Calculated properties

Calculations on S on the In site (S_In) in In1 S3 Sc1 [Cmc2_1, #36] (at the chemical potential limit most favorable to the defect) with r²SCAN+rVV10 with HSE06 band edges yield a formation energy at the VBM for charge state +3 of 1.26 eV, a formation energy at the VBM for charge state +1 of 0.53 eV, a formation energy at the VBM for charge state 0 of 1.42 eV and a formation energy at the VBM for charge state -1 of 2.55 eV.